Calculated properties

Ba2SrSnO (P4/mmm) | SevenNet-0 (machine-learned potential) | cell volume (Z = 1): 158.9 Å³ | volume per atom: 31.78 Å³
VCrPt2 (P4/mmm) | PET-OMat-S (machine-learned potential) | cell volume: 56.64 Å³ | number of formula units Z: 1 | volume per atom: 14.16 Å³